r²SCAN+U run on CaY3Mn4O12 (space group Pm) finished: F_vib(50 K) = 61 meV atom⁻¹, F_vib(100 K) = 60 meV atom⁻¹, F_vib(200 K) = 52 meV atom⁻¹, F_vib(298 K) = 37 meV atom⁻¹, F_vib(600 K) = -49 meV atom⁻¹, F_vib(1000 K) = -218 meV atom⁻¹